DFT results

formula; symmetry; functional; remark; result
CaFeSbO5; C2/c; r²SCAN+U; elastically unstable; "stiffness coefficient c11 134 GPa; stiffness coefficient c12 73.6 GPa; stiffness coefficient c13 58.1 GPa; stiffness coefficient c22 251 GPa; stiffness coefficient c23 83.5 GPa; stiffness coefficient c33 211 GPa"
TiTa3Mo2; P4/mmm; r²SCAN; -; "stiffness coefficient c11 342 GPa; stiffness coefficient c12 123 GPa; stiffness coefficient c13 145 GPa; stiffness coefficient c33 284 GPa; stiffness coefficient c44 49.9 GPa; stiffness coefficient c66 46.1 GPa"
ZrRhPtAu; Pmmm; r²SCAN; -; "stiffness coefficient c11 324 GPa; stiffness coefficient c12 170 GPa; stiffness coefficient c13 168 GPa; stiffness coefficient c22 314 GPa; stiffness coefficient c23 153 GPa; stiffness coefficient c33 313 GPa"
Hf2MnAl; P4/mmm; r²SCAN; -; "stiffness coefficient c11 251 GPa; stiffness coefficient c12 84.5 GPa; stiffness coefficient c13 110 GPa; stiffness coefficient c33 194 GPa; stiffness coefficient c44 85.5 GPa; stiffness coefficient c66 93.0 GPa"
C7H17Br2MnNO4; P2_1; r²SCAN+rVV10; -; "stiffness coefficient c44 10.5 GPa; stiffness coefficient c55 4.5 GPa; stiffness coefficient c66 6.0 GPa; stiffness coefficient c15 1.6 GPa; stiffness coefficient c25 -1.1 GPa; stiffness coefficient c35 0.2 GPa"
Ru2InP; Pmmn; r²SCAN; -; "stiffness coefficient c11 223 GPa; stiffness coefficient c12 118 GPa; stiffness coefficient c13 119 GPa; stiffness coefficient c22 357 GPa; stiffness coefficient c23 101 GPa; stiffness coefficient c33 290 GPa"
Cu2O(SeO3); P213; r²SCAN; -; "stiffness coefficient c11 99.1 GPa; stiffness coefficient c12 51.0 GPa; stiffness coefficient c44 28.5 GPa"
Sc5Te2; Cmcm; r²SCAN; -; "stiffness coefficient c11 90.4 GPa; stiffness coefficient c12 47.5 GPa; stiffness coefficient c13 64.4 GPa; stiffness coefficient c22 140 GPa; stiffness coefficient c23 44.1 GPa; stiffness coefficient c33 91.3 GPa"